Q: What does DFT (r2SCAN) give for Ni6Sb (nickel antimonide) in #166?
A: The reflectance at 450 nm is 52 %, the reflectance at 550 nm is 56 %, the reflectance at 633 nm is 57 % and the reflectance at 650 nm is 57 %.

Task: estimate the DFT (r2SCAN) result for the Nb-Ru-Ir compound Nb2RuIr5 in #55.
Answer: reflectance at 450 nm 65 %, reflectance at 550 nm 61 %, reflectance at 633 nm 61 % and reflectance at 650 nm 60 %

Q: What does DFT (r2SCAN) give for LaNiGe3 in Cmmm?
A: The reflectance at 450 nm is 43 %, the reflectance at 550 nm is 52 %, the reflectance at 633 nm is 54 % and the reflectance at 650 nm is 54 %.

Q: What does DFT (r2SCAN) give for CuCaBN in #129?
A: The reflectance at 450 nm is 20 %, the reflectance at 550 nm is 40 %, the reflectance at 633 nm is 45 % and the reflectance at 650 nm is 47 %.

Task: estimate the DFT (r2SCAN) result for the Fe-Co-Pt compound FeCo2Pt in #139.
Answer: reflectance at 450 nm 61 %, reflectance at 550 nm 64 %, reflectance at 633 nm 66 % and reflectance at 650 nm 66 %

Q: What does DFT (r2SCAN) give for the Y-Mg compound YMg7 in #139?
A: The reflectance at 450 nm is 75 %, the reflectance at 550 nm is 75 %, the reflectance at 633 nm is 75 % and the reflectance at 650 nm is 75 %.

Task: estimate the DFT (r2SCAN) result for MgZr3Mn2 in P4/mmm.
Answer: reflectance at 450 nm 54 %, reflectance at 550 nm 56 %, reflectance at 633 nm 58 % and reflectance at 650 nm 59 %

Task: estimate the DFT (r2SCAN) result for the Ag-In-Sn compound Ag5InSn2 in #139.
Answer: reflectance at 450 nm 76 %, reflectance at 550 nm 69 %, reflectance at 633 nm 74 % and reflectance at 650 nm 75 %

Q: What does DFT (r2SCAN) give for CeIr2B2 in Fddd?
A: The reflectance at 450 nm is 44 %, the reflectance at 550 nm is 38 %, the reflectance at 633 nm is 38 % and the reflectance at 650 nm is 39 %.

Q: What does DFT (r2SCAN) give for the Eu-Au-In compound EuAuIn4 in #63?
A: The reflectance at 450 nm is 66 %, the reflectance at 550 nm is 68 %, the reflectance at 633 nm is 69 % and the reflectance at 650 nm is 70 %.

Task: estimate the DFT (r2SCAN) result for the Ca-Zn-Ga compound Ca2Zn15Ga2 in #166.
Answer: reflectance at 450 nm 73 %, reflectance at 550 nm 71 %, reflectance at 633 nm 68 % and reflectance at 650 nm 68 %

Task: estimate the DFT (r2SCAN) result for CrIrAl5 in P4/mmm.
Answer: reflectance at 450 nm 47 %, reflectance at 550 nm 52 %, reflectance at 633 nm 56 % and reflectance at 650 nm 56 %